Computed values

Crystal & Symmetry & Functional & Result \\
\hline
NaRb$_2$AsF$_6$ & Fm$\bar{3}$m & N12 & conventional cell volume 644.1 Å³; number of atoms in the cell 40 \\
CsBiFe2O5 & Pmc21 & r2SCAN+U & cell volume V 280.6 Å³; number of formula units Z 2 \\
Cu$_3$Pt & R$\bar{3}$m & PET-OMat-S (machine-learned potential) & unit-cell volume (hexagonal axes, Z = 3) 156.2 Å³ \\
SnNa$_4$GeBr$_2$Cl$_6$ & Pm & r2SCAN+rVV10 & unit cell volume 352.9 Å³; number of formula units Z 1; volume per atom 25.21 Å³ \\
TaNb5 & P2/m & PW91 & cell volume (6 atoms) 109.1 Å³; volume per atom 18.18 Å³ \\
SnGaZr$_4$N$_2$ & P$\bar{6}$m2 & MACE-MPA-0 (machine-learned potential) & cell volume V (Z = 1) 134.4 Å³ \\
FeRhCaAsP & Imm2 & PET-OMat-S (machine-learned potential) & volume of the unit cell (Z = 2) 166.3 Å³ \\
W$_3$Ta$_5$ & Cmmm & EAM (force field) & volume of the conventional unit cell (16 atoms) 273.0 Å³ \\
yttrium oxyiodide & Pnma & r2SCAN+rVV10 & unit cell volume 563.3 Å³; number of atoms in the cell 24; volume per atom 23.47 Å³ \\
Al$_3$InO$_6$ & Cm & SevenNet-0 (machine-learned potential) & unit cell volume 217.5 Å³; number of formula units Z 2; volume per atom 10.87 Å³ \\
AlCuPtNi & Pmmm & HSE06 & unit-cell volume (Z = 1) 50.50 Å³ \\
thenardite (Na2SO4) & Fddd & r2SCAN+rVV10 & volume of the unit cell (56 atoms) 685.4 Å³ \\
RuCoNiSi6 & P3m1 & PBEsol & unit cell volume 120.4 Å³; number of formula units Z 1; volume per atom 13.37 Å³ \\
MoTiB$_4$ & P6/mmm & r2SCAN & volume of the conventional unit cell 51.48 Å³; number of formula units Z 1 \\
BaCrO$_6$Te & P2$_1$ & r2SCAN+U & cell volume (18 atoms) 308.5 Å³ \\
SnTe3 & P4/nmm & r2SCAN & volume of the conventional unit cell 258.6 Å³; number of atoms in the cell 8 \\